{"compound": "cesium sodium chromium bromide Cs₂NaCrBr₆", "space_group": "No. 164", "method": "r²SCAN+rVV10", "cell volume V (10 atoms) [Å³]": 323.9, "volume per atom [Å³]": 32.39}
{"compound": "Ti-Ga compound Ti₂Ga₃", "space_group": "No. 83", "method": "DFT (PBE)", "cell volume V [Å³]": 158.8, "number of atoms in the cell": 10}
{"compound": "Cd₂GeSe₄", "space_group": "No. 39", "method": "MACE-MPA-0 (machine-learned potential)", "cell volume V [Å³]": 802.3, "number of atoms in the cell": 28}
{"compound": "Ca2Pt2Ge", "space_group": "C2/c", "method": "r2SCAN meta-GGA", "cell volume V (20 atoms) [Å³]": 420.6, "volume per atom [Å³]": 21.03}
{"compound": "titanium vanadium oxide TiVO₄", "space_group": "No. 119", "method": "DFT (PBEsol)", "cell volume V [Å³]": 132.3, "number of atoms in the cell": 12}
{"compound": "CuAu-I ordered In₀.₅Ga₀.₅As", "method": "revTPSS", "cell volume V (4 atoms) [Å³]": 102.6, "volume per atom [Å³]": 25.65}
{"compound": "Nb-Ni compound NbNi₄", "space_group": "No. 166", "method": "DFT (PBEsol)", "cell volume V (hexagonal axes, Z = 3) [Å³]": 179.5}
{"compound": "praseodymium ruthenium phosphide PrRu₄P₁₂", "space_group": "No. 204", "method": "rev-vdW-DF2", "cell volume V [Å³]": 529.4, "number of atoms in the cell": 34, "volume per atom [Å³]": 15.57}
{"compound": "Ni₂GeAs", "space_group": "No. 187", "method": "r2SCAN meta-GGA", "cell volume V [Å³]": 55.48, "number of atoms in the cell": 4}
{"compound": "titanium cobalt boride Ti₂Co₆B", "space_group": "No. 225", "method": "MACE-MPA-0 (machine-learned potential)", "cell volume V [Å³]": 398.0, "number of formula units Z": 4, "volume per atom [Å³]": 11.06}
{"compound": "strontium platinum silicide Sr₂Pt₄Si₃", "space_group": "No. 119", "method": "DFT (PBEsol)", "cell volume V [Å³]": 343.7, "number of formula units Z": 2}
{"compound": "cubic germanium monosulfide", "space_group": "No. 225", "method": "DFT (PBEsol)", "cell volume V [Å³]": 156.0, "number of formula units Z": 4}
{"compound": "Cr-Au compound CrAu₄", "space_group": "No. 87", "method": "PET-OMat-S (machine-learned potential)", "cell volume V [Å³]": 172.6, "number of atoms in the cell": 10}
{"compound": "molybdenum phosphide Mo₅P₃", "space_group": "No. 11", "method": "r²SCAN+rVV10", "cell volume V (16 atoms) [Å³]": 230.6}
{"compound": "copper gold aluminum sulfide CuAuAl₂S₄", "space_group": "No. 82", "method": "DFT (PBEsol)", "cell volume V [Å³]": 307.0, "number of atoms in the cell": 16}
{"compound": "hafnium indium gallium nitride Hf₄InGaN₂", "space_group": "No. 187", "method": "r2SCAN meta-GGA", "cell volume V [Å³]": 128.4, "number of formula units Z": 1}
{"compound": "PtAs₂O₆", "space_group": "No. 162", "method": "WC", "cell volume V [Å³]": 97.04, "number of formula units Z": 1}
{"compound": "Sb₃GaS₄Te₂", "space_group": "No. 8", "method": "DFT-LDA", "remark": "doubtful: this method may have relaxed the cell to another structure than the given one", "cell volume V (20 atoms) [Å³]": 486.8}
{"compound": "TlMo6Se8", "space_group": "R-3", "method": "r2SCAN meta-GGA", "cell volume V (hexagonal axes) [Å³]": 1002, "number of atoms in the cell": 45}
{"compound": "hafnium tetrachloride (HfCl₄)", "space_group": "No. 15", "method": "r²SCAN+rVV10", "cell volume V [Å³]": 536.4, "number of atoms in the cell": 20}
{"compound": "K2NaGaAs2", "space_group": "Ibam", "method": "r2SCAN meta-GGA", "cell volume V (24 atoms) [Å³]": 656.2, "volume per atom [Å³]": 27.34}
{"compound": "Hf-Ti-Ru compound HfTi₃Ru₂", "space_group": "No. 123", "method": "r2SCAN meta-GGA", "cell volume V [Å³]": 96.18, "number of formula units Z": 1, "volume per atom [Å³]": 16.03}
{"compound": "Ca-Ga compound CaGa₆", "space_group": "No. 123", "method": "HSE06 hybrid DFT", "cell volume V [Å³]": 142.2, "number of formula units Z": 1}
{"compound": "Ba2GaSn2", "space_group": "Cmc21", "method": "DFT (PBEsol)", "cell volume V (20 atoms) [Å³]": 708.8, "volume per atom [Å³]": 35.44}